First-principles data

ZnSc$_2$Se$_4$ spinel / r²SCAN+rVV10 / net magnetic moment 0.00 μB per formula unit
CuBi$_2$O$_6$ (space group C2) / HSE06 hybrid DFT (remark: another spin order may be lower) / total spin moment 1.02 μB/formula unit
Hf3SnO8 (space group P2) / HSE06 hybrid DFT / total magnetic moment 0.00 μB per formula unit
InAlBi$_2$ (space group P3) / r²SCAN+rVV10 / magnetic moment 0.00 μB per formula unit
CuVF$_6$ (space group I4/mmm) / r2SCAN meta-GGA / total magnetic moment per formula unit 0.00 μB
CsCu2PtCl8 (space group R-3, rhombohedral) / r²SCAN+U+rVV10 / M$_{tot}$ per f.u. 1.00 Bohr magnetons
K2InUBr6 (space group C2/m) / r²SCAN+U / net magnetic moment 3.0 μB/formula unit
LuCu3S4 (space group R3m) / r2SCAN meta-GGA / M$_{tot}$ per f.u. 0.00 Bohr magnetons
Ag$_2$HfVO$_5$ (space group Pna2$_1$) / r²SCAN+U / net magnetic moment 0.00 μB per formula unit
BaCuScSe$_3$ (space group C2/m) / HSEsol / net moment per formula unit 0.00 μB
Tl2Cr3Te6 (space group C2/m) / r2SCAN meta-GGA (remark: the magnetic order is undecided) / magnetic moment per formula unit 8.45 μB
Rb$_2$KMnH$_6$ (space group Fm$\bar{3}$m) / r2SCAN meta-GGA / total spin moment per formula unit 2.0 μB
TiPtS$_2$Te$_2$ (space group P3m1) / DFT-LDA / magnetic moment per formula unit 0.22 μB
NiCo$_4$Ge$_2$ (space group R$\bar{3}$m) / GGA-PBEsol (remark: another spin order may be lower) / magnetic moment per formula unit 1.94 μB
Rb2KCrI6 (space group P-3m1) / HSE06 hybrid DFT (remark: another spin order may be lower) / net magnetic moment 3.0 μB/formula unit
Ta$_2$VMn$_3$ (space group P6$_3$/mmc) / rSCAN (remark: doubtful; other calculations of this phase find no net moment) / total magnetic moment per formula unit 4.15 μB